DFT results

Compound  Space group  System  Method  Remark  Result
PbTeS4  P2/m  -  rev-vdW-DF2  -  ΔH_f -0.07 eV atom⁻¹
CsRbB2Br8  P-3  -  r²SCAN+rVV10  -  theoretical direct band gap 5.29 eV
AgW gate on a-HfSiO4  -  -  r²SCAN with HSE06 band edges  a learned potential made the glass; doubtful  Schottky barrier Φ_p 4.572 eV
LiPdRhF6  P-31c  -  r²SCAN  -  density of states effective mass for electrons 23 m₀; effective density of states in the conduction band at 300 K 2.8e+21 cm⁻³; energy difference from the first conduction band to the next with the same spin 0.00 eV; hole effective mass 10 m₀; m*_DOS,h 20 m₀; effective density of states in the valence band at 300 K 2.2e+21 cm⁻³
InTiNbO6  P-31c  -  r²SCAN  -  G 85.6 GPa; elastic modulus 222 GPa; transverse contraction ratio 0.30; density ρ 5.58 g/cm^3; incompressibility K 176 GPa; A_U 0.24
AlGeSb  R-3m  -  r²SCAN  without LO-TO splitting  maximum zone-center phonon frequency (no LO-TO splitting) 384 cm⁻¹
HfAu4  I4/m  -  r²SCAN  -  width of the hyperbolic region 0.00 eV; mean imaginary part of the interband dielectric function from 800 to 2500 nm 26
amorphous Si74P26 oxide  -  -  r²SCAN+rVV10  a learned potential made the glass; the cells have voids  density ρ 2.30 g/cm^3
Zn7S6Se  R3m  neutral sulfur monovacancy (site 6 of 6), 42-atom cell, from the pure elements  DFT-LDA  doubtful: it includes the strain energy of another functional's geometry  ΔE_f 4.37 eV
CsAgPtF6  P312  -  r²SCAN  -  theoretical energy band gap 2.48 eV
BaSO4 (barium sulfate)  Pnma  barium-site sodium, in the growth that favours it most  r²SCAN with HSE06 band edges  further charges may be stable  E_form at the VBM (q = 0) 1.24 eV; E_form at the VBM (q = -1) 2.93 eV
CuGa2AsTe2  I-4m2  tellurium-on-arsenic antisite defect  HSE  -  transition level ε(+/0) measured from the VBM 0.94 eV; transition level ε(+/0) measured down from the CBM 0.00 eV